Simulation summary

We ran r2SCAN meta-GGA on Ag₂BaF₈ [I4̄, No. 82] and found that its mean Bader charge (Ag) is 1.53 e, its mean Bader charge (Ba) is 1.78 e and its mean Bader charge (F) is -0.60 e.

When LaV2O6(IO3) [Pbcm] is calculated with r2SCAN meta-GGA, the mean Bader charge (La) is 2.33 e, the mean Bader charge (V) is 2.30 e, the mean Bader charge (I) is 2.74 e and the mean Bader charge (O) is -1.08 e.

We ran r2SCAN+rVV10 on Co₂TaTe₆ [C2/m, No. 12] and found that its mean Bader charge (Co) is 0.13 e, its mean Bader charge (Ta) is 1.36 e and its mean Bader charge (Te) is -0.27 e.

When Ge₄Mn₄Sc₃ [Immm, No. 71] is calculated with r2SCAN meta-GGA, the mean Bader charge (Sc) is 1.54 e, the mean Bader charge (Mn) is 0.26 e and the mean Bader charge (Ge) is -1.41 e.

We ran r2SCAN meta-GGA on Pt₂SbSc₅ [I4/mcm, No. 140] and found that its mean Bader charge (Sc) is 1.44 e, its mean Bader charge (Pt) is -2.42 e and its mean Bader charge (Sb) is -2.17 e.

When AuIn₄Pd₂Rh [R3̄m, No. 166] is calculated with r2SCAN meta-GGA, the mean Bader charge (Rh) is -0.73 e, the mean Bader charge (Pd) is -0.56 e, the mean Bader charge (Au) is -0.84 e and the mean Bader charge (In) is 0.67 e.

We ran r2SCAN meta-GGA on AgO₈ScW₂ [C2/c, No. 15] and found that its mean Bader charge (Ag) is 0.79 e, its mean Bader charge (Sc) is 2.18 e, its mean Bader charge (W) is 3.10 e and its mean Bader charge (O) is -1.15 e.

When Cl₂IKO₂ [Cmcm, No. 63] is calculated with r2SCAN+rVV10, the mean Bader charge (K) is 0.87 e, the mean Bader charge (I) is 2.44 e, the mean Bader charge (Cl) is -0.57 e and the mean Bader charge (O) is -1.08 e.

We ran r2SCAN meta-GGA on Fe2CoRh9 [P4/mmm] and found that its mean Bader charge (Fe) is 0.79 e, its mean Bader charge (Co) is 0.52 e and its mean Bader charge (Rh) is -0.23 e.

When FeMn₂O₁₈Ta₆ [C2/m, No. 12] is calculated with r2SCAN+U, the mean Bader charge (Mn) is 1.60 e, the mean Bader charge (Fe) is 1.54 e, the mean Bader charge (Ta) is 3.06 e and the mean Bader charge (O) is -1.28 e.

We ran r2SCAN meta-GGA on F₄GaK [Pnma, No. 62] and found that its mean Bader charge (K) is 0.91 e, its mean Bader charge (Ga) is 2.22 e and its mean Bader charge (F) is -0.78 e.

When Br₆Co₂Cu [C2/c, No. 15] is calculated with r2SCAN+U+rVV10, the mean Bader charge (Cu) is 0.81 e, the mean Bader charge (Co) is 1.09 e and the mean Bader charge (Br) is -0.50 e.

We ran r2SCAN+U+rVV10 on FeH₄NO₈S₂ [R3, No. 146] and found that its mean Bader charge (N) is -1.15 e, its mean Bader charge (H) is 0.50 e, its mean Bader charge (Fe) is 2.08 e, its mean Bader charge (S) is 4.10 e and its mean Bader charge (O) is -1.39 e.

When Au₆PtZn₁₀ [P3̄1m, No. 162] is calculated with r2SCAN meta-GGA, the mean Bader charge (Pt) is -0.77 e, the mean Bader charge (Au) is -0.77 e and the mean Bader charge (Zn) is 0.54 e.

When Li₂NiO₄Zr [I4̄m2, No. 119] is calculated with r2SCAN+U, the mean Bader charge (Li) is 0.90 e, the mean Bader charge (Ni) is 1.26 e, the mean Bader charge (Zr) is 2.63 e and the mean Bader charge (O) is -1.42 e.

We ran r2SCAN meta-GGA on AsIn₂Pd₈ [P4/mmm, No. 123] and found that its mean Bader charge (Pd) is -0.23 e, its mean Bader charge (In) is 0.85 e and its mean Bader charge (As) is 0.18 e.

We ran r2SCAN+U on Cd₂CuO₈P₂ [P1̄, No. 2] and found that its mean Bader charge (Cu) is 1.29 e, its mean Bader charge (Cd) is 1.44 e, its mean Bader charge (P) is 3.86 e and its mean Bader charge (O) is -1.49 e.

We ran r2SCAN+U on F₇Li₃Ni₂ [Cmc2₁, No. 36] and found that its mean Bader charge (Li) is 0.92 e, its mean Bader charge (Ni) is 1.48 e and its mean Bader charge (F) is -0.82 e.

We ran r2SCAN meta-GGA on NSc₃Si [Pm3̄m, No. 221] and found that its mean Bader charge (Sc) is 1.48 e, its mean Bader charge (Si) is -2.38 e and its mean Bader charge (N) is -2.06 e.

We ran r2SCAN meta-GGA on BaGe₃Zn₄ [P4/mmm, No. 123] and found that its mean Bader charge (Ba) is 1.22 e, its mean Bader charge (Zn) is 0.22 e and its mean Bader charge (Ge) is -0.70 e.

When Ca2Au2Zn3 [C2/m] is calculated with r2SCAN meta-GGA, the mean Bader charge (Ca) is 1.39 e, the mean Bader charge (Au) is -1.32 e and the mean Bader charge (Zn) is -0.05 e.

When F₄Fr₃K [Cmmm, No. 65] is calculated with r2SCAN meta-GGA, the mean Bader charge (Fr) is 0.90 e, the mean Bader charge (K) is 0.89 e and the mean Bader charge (F) is -0.90 e.

When C₆H₆BrClKNO₃S [P2₁/c, No. 14] is calculated with r2SCAN+rVV10, the mean Bader charge (K) is 0.89 e, the mean Bader charge (C) is -0.02 e, the mean Bader charge (O) is -1.35 e, the mean Bader charge (N) is -1.29 e, the mean Bader charge (H) is 0.26 e and the mean Bader charge (S) is 3.16 e.

We ran r2SCAN meta-GGA on Ag₄HfTi [P4/mmm, No. 123] and found that its mean Bader charge (Hf) is 1.51 e, its mean Bader charge (Ti) is 1.34 e and its mean Bader charge (Ag) is -0.71 e.

We ran r2SCAN meta-GGA on beta-Si₂U and found that its mean Bader charge (U) is 1.39 e and its mean Bader charge (Si) is -0.70 e.

When Mg₂O₃Rb₂ [P2₁/c, No. 14] is calculated with r2SCAN meta-GGA, the mean Bader charge (Rb) is 0.77 e, the mean Bader charge (Mg) is 1.72 e and the mean Bader charge (O) is -1.66 e.

We ran r2SCAN meta-GGA on HoSeF [Pnma] and found that its mean Bader charge (Ho) is 2.11 e, its mean Bader charge (Se) is -1.29 e and its mean Bader charge (F) is -0.82 e.

When (N2H6)Cl2 [Pa-3] is calculated with r2SCAN+rVV10, the mean Bader charge (N) is -0.81 e, the mean Bader charge (H) is 0.52 e and the mean Bader charge (Cl) is -0.74 e.

When InSn₄Sr₂Zn₃ [P4̄m2, No. 115] is calculated with r2SCAN meta-GGA, the mean Bader charge (Sr) is 1.42 e, the mean Bader charge (Zn) is -0.12 e, the mean Bader charge (In) is 0.01 e and the mean Bader charge (Sn) is -0.62 e.

When RuO2 [Pbcn] is calculated with r2SCAN meta-GGA, the mean Bader charge (Ru) is 1.87 e and the mean Bader charge (O) is -0.93 e.

When Ni₆Sc₂Si [P3̄m1, No. 164] is calculated with r2SCAN meta-GGA, the mean Bader charge (Sc) is 1.61 e, the mean Bader charge (Ni) is -0.57 e and the mean Bader charge (Si) is 0.23 e.

We ran r2SCAN+rVV10 on C₂₂H₃₀CdCl₂N₁₀O₆S₂ [P1̄, No. 2] and found that its mean Bader charge (Cl) is -0.72 e.